Simulation summary

In the lab, SrO2 (tetragonal, I4/mmm) shows a density of 4.78 g/cm³ (298 K). Calculations on strontium peroxide (#62) with DFT (PBEsol) yield an a-axis lattice constant of 8.144 Å, a lattice parameter b of 4.854 Å, a c of 5.152 Å, a mass density of 3.901 g/cc, a mean nearest-neighbour (NN) spacing of 1.815 Å and a distance from strontium to the closest atom in its first coordination shell of 2.477 Å.

Calculations on the (110) surface of Sc3Se2S2 (C2/m) (7.0 Å film) with DFT (PBEsol) yield a γ_surf of 0.89 J m⁻².

Calculations on K2SbCl5 (#14) with r2SCAN+rVV10 yield a calculated lowest direct bandgap of 3.63 eV and a calculated fundamental gap including spin–orbit effects of 3.54 eV.

Calculations on the W2O3I4 (100) surface (#12) with r2SCAN+rVV10 yield a γ_surf of 0.14 J m⁻².

Calculations on ZrAsH (P-6m2) with r2SCAN meta-GGA yield an absorptive part of the interband relative permittivity at 3 eV of 15 and an absorptive part of the interband relative permittivity at 5 eV of 15.

Calculations on BeSe2O5 (P-1) with r2SCAN+rVV10 yield a conduction-band effective mass of 1.20 mₑ.

With r2SCAN+U, we obtain for BaCoP2O7 (P-1) (at 600 K) an a-axis lattice thermal conductivity of a single 100 nm grain of 1.5 W/(m K), a κ_L along b in a single 100 nm grain of 0.73 W/(m K) and a grain-interior phonon thermal conductivity parallel to c at 100 nm grain size of 1.0 W/(m K).

Calculations on the point defect N(S) in ordered Mg0.25Zn0.75S (#121) with r2SCAN with HSE06 band edges (remark: further charges may be stable) yield a (0/1-) charge transition level above the VBM of 0.77 eV and a (0/1-) charge transition level below the CBM of 2.85 eV.